Simulation summary

Within r2SCAN meta-GGA, LuMnSi (Pnma) is found to have a quadrupole coupling size (Mn) of 17.9 MHz, a highest NQR line (Mn) of 4.98 MHz, a field gradient Vzz (Si) of 1.44 ×10²¹ V/m² and a field gradient's asymmetry (Si) of 0.59.
CdSnPAs (R3m) was studied in HSE06 hybrid DFT, where its volume equals 27.2 Å³ per atom.
Within HSE06+BSE, CsRbPtH2 (R3m) is found to have an energy of the lowest bright exciton of 1.880 eV.
Within r2SCAN+U, with HSE06's ε∞, Mn2FeTaO6 (R3) is found to have a static permittivity of 25.7.
Within r2SCAN meta-GGA, Sn$_{6}$S$_{2}$Se$_{3}$Te (P2/m) (remark: without LO-TO splitting) is found to have a top optical phonon of 201 cm⁻¹.
kambaldaite (NaNi$_{4}$(CO$_{3}$)$_{3}$(OH)$_{3}$·3H$_{2}$O) was studied in r2SCAN+U, with HSE06's ε∞, where its highest vibration at Γ, with the longitudinal shift equals 3733 cm⁻¹.
Within r2SCAN meta-GGA, BaHfAl (Pmmm) is found to have a net moment of 0.04 μB per atom.
cubic perovskite RbPbF3 (Pm-3m) was studied in r2SCAN meta-GGA, where its bulk modulus equals 45 GPa.
Tb$_{2}$Al$_{3}$Si$_{2}$ (C2/m) was studied in r2SCAN meta-GGA, where its mean interband ε2 from 800 to 2500 nm equals 31.
Within HSE06 hybrid DFT, Heusler MnRh$_{2}$Si is found to have a volume of 13.2 Å³ per atom.
Within r2SCAN meta-GGA, Y3Fe2Si4 (C2/m) is found to have a net moment of 0.00 μB per atom.
Electrons in Li2O2 (Immm) was studied in HSE06 with spin–orbit coupling, where its Seebeck coefficient at 900 K (doping 1e+18 per cm³) equals -740 μV/K, its Seebeck coefficient at 900 K (doping 1e+19 per cm³) equals -541 μV/K, its Seebeck coefficient at 900 K (doping 1e+20 per cm³) equals -345 μV/K and its Seebeck coefficient at 900 K (doping 1e+21 per cm³) equals -160 μV/K.